Calculated properties

wurtzite GaAs (#186), carbon at the arsenic position (CAs), in the growth that favours it most by r2SCAN with HSE06 band edges => formation energy with Fermi level at valence band top (charge 0) 2.06 eV, formation energy with Fermi level at valence band top (charge -1) 2.10 eV